{"formula": "FrCl4F", "sg": "C2/m", "xc": "r²SCAN+rVV10", "ΔE_hull [meV/atom]": 73, "mass density [g/cm3]": 3.21, "SOC-corrected formation energy [eV per atom]": -1.068}
{"formula": "PuSnBr6", "sg": "C2/m", "xc": "r²SCAN+rVV10", "ΔE_hull [meV/atom]": 82, "cohesion energy [eV per atom]": 3.28, "mass density [g/cm3]": 5.08, "SOC-corrected formation energy [eV per atom]": -1.281}
{"formula": "TlAg3S2", "sg": "Pbcn", "measured": "TlAg3S2 (phase not stated): formation enthalpy = -118 kJ/mol (298 K, EMF)", "xc": "DFT-r2SCAN", "ΔE_hull [meV/atom]": 17, "cohesion energy [eV per atom]": 2.98, "mass density [g/cm3]": 7.56, "SOC-corrected formation energy [eV per atom]": -0.186}
{"formula": "Sr2HoCu2GaO7", "sg": "Ima2", "xc": "DFT-r2SCAN", "remark": "4f levels left out", "ΔE_hull [meV/atom]": 0.0, "mass density [g/cm3]": 6.45, "net magnetic moment excluding 4f moments [μB per formula unit]": 0.00}
{"formula": "AcFeSbO6", "sg": "P-31c", "xc": "r²SCAN+U", "ΔE_hull [meV/atom]": 37, "mass density [g/cm3]": 6.56, "SOC-corrected formation energy [eV per atom]": -2.226}
{"formula": "ordered Bi2Te1.5S1.5", "sg": "R3m", "xc": "r²SCAN+rVV10", "ΔE_hull [meV/atom]": 14, "cohesion energy [eV per atom]": 3.05, "mass density [g/cm3]": 7.20, "SOC-corrected formation energy [eV per atom]": -0.256}
{"formula": "Ba2Co9O14", "sg": "R-3", "xc": "r²SCAN+U", "ΔE_hull [meV/atom]": 10, "mass density [g/cm3]": 6.28}
{"formula": "Ba3LaInSe6", "sg": "R-3c", "xc": "r²SCAN+rVV10", "ΔE_hull [meV/atom]": 0.0, "cohesion energy [eV per atom]": 4.75, "mass density [g/cm3]": 5.64}
{"formula": "BiSc2NpO8", "sg": "Cmmm", "xc": "DFT-r2SCAN", "ΔE_hull [meV/atom]": 77, "cohesion energy [eV per atom]": 5.96, "mass density [g/cm3]": 6.90, "SOC-corrected formation energy [eV per atom]": -2.819}
{"formula": "BaGeF6", "sg": "R-3m", "measured": "density = 4.56 g/cm³", "xc": "DFT-r2SCAN", "ΔE_hull [meV/atom]": 0.0, "cohesion energy [eV per atom]": 4.77, "mass density [g/cm3]": 4.87}
{"formula": "FrKSe5", "sg": "Cm", "xc": "r²SCAN+rVV10", "ΔE_hull [meV/atom]": 30, "mass density [g/cm3]": 4.84, "SOC-corrected formation energy [eV per atom]": -0.673}
{"formula": "Ag2F5", "sg": "P-1", "xc": "DFT-r2SCAN", "ΔE_hull [meV/atom]": 0.0, "cohesion energy [eV per atom]": 2.70, "mass density [g/cm3]": 5.29}
{"formula": "CoGeS", "sg": "P21/c", "xc": "DFT-r2SCAN", "ΔE_hull [meV/atom]": 22, "cohesion energy [eV per atom]": 4.21, "mass density [g/cm3]": 6.34}
{"formula": "KCaTiCl6", "sg": "C2/c", "xc": "r²SCAN+U+rVV10", "ΔE_hull [meV/atom]": 14, "mass density [g/cm3]": 2.21}
{"formula": "MnTcCl6", "sg": "C2", "xc": "r²SCAN+U+rVV10", "ΔE_hull [meV/atom]": 0.0, "mass density [g/cm3]": 3.15}
{"formula": "RbKCoCl4", "sg": "P21/m", "xc": "r²SCAN+U+rVV10", "ΔE_hull [meV/atom]": 4, "mass density [g/cm3]": 2.70}
{"formula": "CdTe", "sg": "R-3m", "measured": "CdTe (F-43m): cohesive energy = 99 kcal/mol, density = 5.86 g/cm³ (300 K); CdTe (zincblende, F-43m): formation enthalpy = -100.8 kJ/mol (300 K)", "xc": "r²SCAN+rVV10", "ΔE_hull [meV/atom]": 118, "cohesion energy [eV per atom]": 2.32, "mass density [g/cm3]": 5.41, "SOC-corrected formation energy [eV per atom]": -0.391}
{"formula": "langasite-type Pb3Mn3(TeO6)(PO4)2", "measured": "Pb3Mn3(TeO6)(PO4)2 (trigonal): density = 6.029 g/cm³ (X-ray density)", "xc": "r²SCAN+U", "ΔE_hull [meV/atom]": 5, "mass density [g/cm3]": 5.91, "SOC-corrected formation energy [eV per atom]": -1.954}
{"formula": "Sr2AgUS5", "sg": "Cmc21", "xc": "r²SCAN+rVV10", "ΔE_hull [meV/atom]": 13, "cohesion energy [eV per atom]": 4.90, "mass density [g/cm3]": 5.19, "SOC-corrected formation energy [eV per atom]": -1.744}
{"formula": "Li2Sr3Zn2P4", "sg": "P-3m1", "xc": "DFT-r2SCAN", "ΔE_hull [meV/atom]": 20, "cohesion energy [eV per atom]": 3.27, "mass density [g/cm3]": 3.75}
{"formula": "Rb3Ga(IO3)6", "sg": "P-1", "xc": "DFT-r2SCAN", "ΔE_hull [meV/atom]": 2, "cohesion energy [eV per atom]": 3.10, "mass density [g/cm3]": 4.80, "SOC-corrected formation energy [eV per atom]": -0.812}
{"formula": "C5H3AgBrNO3S", "sg": "C2/c", "xc": "r²SCAN+rVV10", "ΔE_hull [meV/atom]": 323, "cohesion energy [eV per atom]": 4.74, "mass density [g/cm3]": 3.14}
{"formula": "In6WO12", "sg": "R-3", "xc": "DFT-r2SCAN", "ΔE_hull [meV/atom]": 7, "cohesion energy [eV per atom]": 4.91, "mass density [g/cm3]": 7.55, "SOC-corrected formation energy [eV per atom]": -1.936}
{"formula": "InOF", "sg": "Pmmn", "measured": "InOF (Fddd): density = 6.6 g/cm³", "xc": "r²SCAN+rVV10", "ΔE_hull [meV/atom]": 70, "cohesion energy [eV per atom]": 4.41, "mass density [g/cm3]": 6.51}